When Mn$_{4}$P$_{6}$ON$_{12}$ [I-43m] is calculated with r²SCAN (remark: without LO-TO splitting), the highest optical phonon frequency at Γ is 1132 cm⁻¹.

We ran r²SCAN on the (010) surface of SnO2 [Pbcn] (ending in 2 O over 2 Sn, from the bulk band edges) and found that its surface electron affinity χ is 5.71 eV. Experiment gives SnO2 (P42/mnm) a surface electron affinity of 4.8 eV.

We ran r²SCAN on AlNb$_{2}$ [I4/mmm] (at the lattice parameters of Nb$_{2}$In) and found that its frequency of the lowest Γ-point optical mode (negative values denote imaginary frequencies) is 165.4 cm⁻¹.

When Ag$_{2}$Au [Immm] is calculated with HSE06, the near-Fermi-level density of states (DOS, window half-width ≈ 0.2 eV) is 0.215 states/eV per atom and the average Fermi velocity is 13.87 10⁵ m/s.